Computed values

Ba2CdSe3 (Pnma) (temperature: 300) was studied in r²SCAN+rVV10, where its largest principal value of the r2SCAN BTE lattice thermal conductivity tensor at 300 K equals 1.92 W/mK, its isotopically pure average lattice thermal conductivity at 300 K (r2SCAN, BTE) equals 1.41 W/mK, its four-phonon contribution to the total scattering rate of heat-carrying phonons at 300 K (BTE, r2SCAN) equals 7.5 %, its MFP below which phonons contribute 50% of κ_lat at 300 K (r²SCAN, BTE) equals 20.7 nm, its lattice thermal conductivity κ_a at 300 K from r2SCAN BTE calculations equals 1.22 W/mK and its lattice thermal conductivity along the b axis at 300 K (BTE, r2SCAN) equals 1.92 W/mK. Within r²SCAN+rVV10, LiAg2RhBr6 (R3) is found to have an electron density-of-states effective mass of 9.0 mₑ, an effective density of states in the conduction band at 300 K of 6.7e+20 cm⁻³, a splitting between the lowest and second-lowest conduction bands of 0.08 eV, a hole effective mass of 2.1 mₑ, a hole density-of-states effective mass of 5.4 mₑ and an effective density of states for holes at T = 300 K of 3.1e+20 cm⁻³. LiAl5Sb5I (R3m) was studied in r²SCAN+rVV10, where its formation enthalpy equals -0.36 eV per atom. LiSr2NTe (P4/mmm) was studied in r2SCAN meta-GGA, where its computed bandgap equals 0.40 eV. NaFeSe3 (R-3) was studied in DFT (PBEsol), where its Voigt–Reuss–Hill shear modulus equals 8.21 GPa, its Hill Young's modulus E_H equals 22.93 GPa, its largest single-site spin moment (m_max) equals 1.976 Bohr magnetons, its isotropic Poisson ratio (VRH) equals 0.396, its speed of sound (longitudinal, polycrystalline) equals 3.079 km/s and its polycrystalline transverse sound velocity equals 1.276 km/s. BaCu2SnSeS3 (P1) was studied in r²SCAN and r²SCAN+rVV10, where its RI for light linearly polarised in the direction θ = 69° (from z), φ = −80° (from x) equals 2.338, its RI for light linearly polarised in the direction θ = 64° (from z), φ = 180° (from x) equals 2.702 and its RI for light linearly polarised in the direction θ = 34° (from z), φ = 44° (from x) equals 2.890. Within r2SCAN meta-GGA, Ca2NiPd4As3 (P-4m2) is found to have a g(E_F) of 0.58 per eV per atom. Within r²SCAN with HSE06 band edges, F on O's site in AlGeO3 (P-31m) (remark: further charges may be stable) is found to have a (+/-) transition level above the valence band of 3.30 eV and a (+/-) transition level below the conduction band of 1.73 eV. Within r²SCAN+rVV10, Zn3HfPN5 (Cm) is found to have a computed smallest direct gap of 1.97 eV. YIrIn4 (Pmma) was studied in r2SCAN meta-GGA, where its average Bader volume of Y equals 18.2 Å^3, its average Bader volume of Ir equals 24.3 Å^3 and its average Bader volume of In equals 23.3 Å^3. Within HSE06 hybrid DFT, magnesium boron nitride (P4/mmm) (initially P4/mmm) (remark: doubtful) is found to have a direction-averaged hole mass m_h (harmonic mean) of 0.975 mₑ. Ba2LaAlTe5 (Cmc21) was studied in r²SCAN+rVV10, where its average Bader volume of Ba equals 28.7 Å^3, its average Bader volume of La equals 23.5 Å^3, its average Bader volume of Al equals 9.2 Å^3 and its average Bader volume of Te equals 48.2 Å^3.